First-principles data

Ca<sub>3</sub>Si<sub>2</sub>O<sub>7</sub> in Ima2; r²SCAN+U, scaled to measurement; photoluminescence (PL) emission energy of divalent manganese from r2SCAN with a Hubbard U correction 2.12 eV
ScInAl2N4 in P2/m, at 4 GPa; DFT-PBEsol (remark: without LO-TO splitting); maximum zone-center phonon frequency (no LO-TO splitting) 673 cm⁻¹